First-principles data

[LDA] YNiHgGe2 [I-4m2]: volume of the unit cell = 175.4 Å³, number of atoms in the cell = 10
[r²SCAN] thortveitite-type Ca2As2O7 [C2/m]: cell volume = 316.8 Å³, number of formula units Z = 2
[PBE+D3(BJ)] orthorhombic In₂GaAs₃ [Imm2]: unit cell volume = 321.6 Å³, number of formula units Z = 2, volume per atom = 26.80 Å³
[optB86b-vdW] spinel mercury chromium selenide: volume of the unit cell = 1263 Å³, number of atoms in the cell = 56
[HSE06+D3] trigonal CaGa₄(OH)₂S₄ [P3̄m1]: volume of the conventional unit cell (13 atoms) = 223.2 Å³
[GGA-PBEsol] Sr2HfBiO6 [P21/c]: cell volume = 288.4 Å³, number of formula units Z = 2
[GGA-PBEsol] tetragonal KNa₂LiO₂ [I4mm]: cell volume V = 195.7 Å³, number of atoms in the cell = 12
[GGA-PBEsol] trigonal TaW₃Mo₂N₆ [P3m1]: unit cell volume (12 atoms) = 121.7 Å³
[PBEsol+U] hexagonal ScRbO₂ [P6₃/mmc]: volume of the conventional unit cell (8 atoms) = 129.5 Å³
[PET-OMAD-S (machine-learned potential)] InGeP [P63mc]: volume of the unit cell = 127.6 Å³, number of atoms in the cell = 6
[GGA-PBE] orthorhombic magnesium ditelluride (MgTe₂) [Pnnm]: unit cell volume (6 atoms) = 185.8 Å³, volume per atom = 30.97 Å³
[HSE] tetragonal LaZnSbO [P4/nmm]: cell volume = 171.9 Å³, number of atoms in the cell = 8
[GGA-PBE] trigonal Ta₂NbVSi₂ [P3m1]: unit cell volume (12 atoms) = 203.1 Å³, volume per atom = 16.92 Å³
[r²SCAN] tetragonal MnPdP [P4/nmm]: unit cell volume (Z = 2) = 79.92 Å³
[PW91] LiPd2Sn [Fm-3m]: volume of the conventional unit cell = 259.9 Å³, number of formula units Z = 4
[r²SCAN] orthorhombic ZnTi₆N₄ [Cmcm]: unit cell volume (44 atoms) = 494.6 Å³